Simulation summary

* (210)-oriented SnPtSe surface (No. 198): r²SCAN+rVV10 E_surf 1.23 J/m2
* HfTaGe (Pnma): DFT-r2SCAN calculated band gap with SOC 0.00 eV